Calculated properties

Formula, Symmetry, Functional, Result
potassium cadmium telluride (K₂Cd₂Te₃), #44, r2SCAN, volume of the conventional unit cell (Z = 2) 485.0 Å³
tantalum boride (Ta₅B₆), #65, r2SCAN, volume of the conventional unit cell 234.7 Å³; number of atoms in the cell 22; volume per atom 10.67 Å³
B₂NSb, #187, rVV10, volume of the conventional unit cell 65.42 Å³; number of formula units Z 1
Zr2TcAg, P4/mmm, PBE, volume of the conventional unit cell 76.88 Å³; number of atoms in the cell 4